First-principles data

r²SCAN run on Cr2Na3NiS6 in C2/m, No. 12 finished: conventional cell volume (24 atoms) = 419.8 Å³
r²SCAN+U run on RbFePdF6 in I-4 finished: unit cell volume (18 atoms) = 311.6 Å³